Sr₂Sb₂O₂S₃ (C2/m) by r2SCAN meta-GGA => nearest neighbours (Sb–O) 1.95 Å, nearest neighbours (Sr–O) 2.45 Å, nearest neighbours (Sb–S) 2.71 Å